[HSE] Cd3O6Pu (R-3): calculated band gap = 2.5 eV
[r²SCAN] CaF11Zr2 (Ibam): quadrupole coupling size (Zr) = 35.0 MHz, highest NQR line (Zr) = 9.82 MHz
[GGA-PBEsol] Mg4SSe2Te (C222), uniaxial [001] strain of +1.6%: calculated band gap = 2.2 eV
[GGA-PBEsol] HLuOSe (P2_1/m) (remark: without LO-TO splitting): top optical phonon = 3432 cm-1
[r2SCAN, of the electrons alone, at long wavelengths] LiBiS2 (R-3m): birefringence = 0.568, refractive index = 2.943
[r²SCAN] UNSe (P4/nmm): net moment = 0.3 μB/atom
[r2SCAN+rVV10] non-crystalline As29Ge22Sb10Te39 (remark: a learned potential made the glass; this method failed its lab check; its conductivities tend to be low): Allen-Feldman thermal conductivity at 300 K = 0.147 W/(m K), thermal diffusivity at 300 K = 0.113 mm²/s
[r2SCAN+U] Ca5Cr3O12Cl (P63), at 300 K: frequency below which heat is carried (50%) = 48 cm-1, frequency below which heat is carried (90%) = 175 cm-1